{"formula": "Ca3MgO4", "sg": "Cmmm", "case": "N on O's site, site 4h at 0.26 0 0.5, in the growth that favours it most", "xc": "r2SCAN with HSE06 band edges", "remark": "further charges may be stable", "defect formation energy E^f for a mid-gap Fermi level [eV]": 0.98}
{"formula": "orpiment (arsenic(III) sulfide)", "sg": "P21/c", "case": "Cr_As, site 4e at 0.38 0.18 0.01, in the growth that favours it most", "xc": "r2SCAN+rVV10 with HSE06 band edges", "defect formation energy E^f for a mid-gap Fermi level [eV]": 1.72}
{"formula": "PtSnTe", "sg": "Pca21", "case": "V_Te, in the growth that favours it most", "xc": "r2SCAN with HSE06 band edges", "defect formation energy E^f for a mid-gap Fermi level [eV]": 1.77}
{"formula": "MgGa4O7", "sg": "C2/c", "case": "Al_Mg, in the growth that favours it most", "xc": "r2SCAN with HSE06 band edges", "defect formation energy E^f for a mid-gap Fermi level [eV]": -0.92}
{"formula": "SrSi7P10", "sg": "P1", "case": "As_Si, site 1a at 0.42 0.3 0.74, in the growth that favours it most", "xc": "r2SCAN with HSE06 band edges", "defect formation energy E^f for a mid-gap Fermi level [eV]": 0.91}
{"formula": "La2CuGaSe5", "sg": "Cmc21", "case": "H_i, in the growth that favours it most", "xc": "r2SCAN+rVV10 with HSE06 band edges", "defect formation energy E^f for a mid-gap Fermi level [eV]": 1.36}
{"formula": "Ca3N2", "sg": "R-3c", "case": "interstitial H, in the growth that favours it most", "xc": "r2SCAN with HSE06 band edges", "defect formation energy E^f for a mid-gap Fermi level [eV]": 0.02}
{"formula": "Cu10Te4S13", "sg": "Cm", "case": "Te on Cu's site, site 2a at 0 0 0, in the growth that favours it most", "xc": "r2SCAN with HSE06 band edges", "defect formation energy E^f for a mid-gap Fermi level [eV]": 1.28}
{"formula": "GaAl2As3", "sg": "Cc", "case": "Si_Al, site 4a at 0.0 0.25 0.5, in the growth that favours it most", "xc": "r2SCAN with HSE06 band edges", "remark": "further charges may be stable", "defect formation energy E^f for a mid-gap Fermi level [eV]": 0.42}
{"formula": "Ca3Al2As4", "sg": "C2/c", "case": "V_Al, in the growth that favours it most", "xc": "r2SCAN with HSE06 band edges", "remark": "further charges may be stable", "defect formation energy E^f for a mid-gap Fermi level [eV]": 0.90}
{"formula": "chalcopyrite zinc silicon phosphide", "case": "O_P, in the growth that favours it most", "xc": "r2SCAN with HSE06 band edges", "defect formation energy E^f for a mid-gap Fermi level [eV]": 1.97}
{"formula": "AgCuGa2Se4", "sg": "I-4", "case": "Mg_Ga, site 2d at 0 0.5 0.75, in the growth that favours it most", "xc": "r2SCAN with HSE06 band edges", "defect formation energy E^f for a mid-gap Fermi level [eV]": 0.19}
{"formula": "strontium metavanadate (SrV2O6)", "sg": "C2/m", "case": "O_i, in the growth that favours it most", "xc": "r2SCAN with HSE06 band edges", "remark": "The perfect crystal gains by a distortion that a defect or a carrier set off in another calculation, so it is probably unstable at 0 K, and these numbers are for the undistorted form", "defect formation energy E^f for a mid-gap Fermi level [eV]": 1.56}
{"formula": "AgCuInGaTe4", "sg": "I-4", "case": "V_Te, in the growth that favours it most", "xc": "r2SCAN+rVV10 with HSE06 band edges", "defect formation energy E^f for a mid-gap Fermi level [eV]": 1.91}
{"formula": "LiTbSe2", "sg": "R-3m", "case": "Zr on Tb's site, in the growth that favours it most", "xc": "r2SCAN with HSE06 band edges", "remark": "further charges may be stable", "defect formation energy E^f for a mid-gap Fermi level [eV]": -0.33}
{"formula": "BaRh2Si9", "sg": "C2/c", "case": "interstitial H, in the growth that favours it most", "xc": "r2SCAN with HSE06 band edges", "defect formation energy E^f for a mid-gap Fermi level [eV]": 1.07}